Calculated properties

Compound	Space group	Method	Average interband ε₂ between 800 and 2500 nm
tetragonal NiSc2N2	I4/mmm, #139	r2SCAN	25
tetragonal Y2Cu4GeSi3	P-4m2, #115	r2SCAN	24
tetragonal UIrGa5	P4/mmm, #123	r2SCAN	38
orthorhombic Ba3Zn4Ge4	Immm, #71	r2SCAN	15
orthorhombic ZrCu5Al7	Imm2, #44	r2SCAN	42
rhombohedral Ti5In2C3	R-3m, #166	r2SCAN	24
tetragonal La2Ni4SnP3	P-4m2, #115	r2SCAN	24
rhombohedral Sc3Ag2Al7	R-3m, #166	r2SCAN	29
tetragonal CaIr4Sn6	I-42m, #121	r2SCAN	8.9
trigonal HfZr3Bi2As2	P3m1, #156	r2SCAN	34
orthorhombic Ti6TaNb2	Ibam, #72	r2SCAN	48
rhombohedral Mo2C	R-3m, #166	r2SCAN	29
Ti2V3Mo4	P-3m1	r2SCAN	55
Ni2RhCu	I4/mmm	r2SCAN	54
tetragonal EuPdAl4Si2	P4/mmm, #123	r2SCAN	26
CaAgAl6	P4/mmm	r2SCAN	31
tetragonal YbAuGaAl2	I4mm, #107	r2SCAN	32
YRu2SiC	Cmcm	r2SCAN	30
tetragonal LaYIr4Si4	P4/mmm, #123	r2SCAN	25
monoclinic Ca4Ir8As7	P21/m, #11	r2SCAN	24
tetragonal ZrNbSi	P4/nmm, #129	r2SCAN	34
Ag4ZnIn	C2/m	r2SCAN	30
Hf2PdSb	P21/m	r2SCAN	32
Sc2RuSnC	P4/mmm	r2SCAN	24